DFT results

Formula  Symmetry  Method  Real part of the dielectric constant at a wavelength of 633 nm  ε″(633 nm)
hexagonal La2CuAgSi2  P-6m2  r²SCAN  0.84  15
monoclinic Sn4As3Se  C2/m  r2SCAN+rVV10  3.4  45
tetragonal Ca4ZnIn3  P4/mmm  r²SCAN  -7.4  12
rhombohedral ordered Zr0.25Ti0.75Sb  R3  r²SCAN  5.6  19
tetragonal MgPd5Ag4  P4/mmm  r²SCAN  -7.3  17
tetragonal SrPtGaAl2  I4mm  r²SCAN  -11  20
LiNiGa  P63/mmc  r²SCAN  -9.0  10
rhombohedral Y3Cu7Al2  R-3m  r²SCAN  -10  14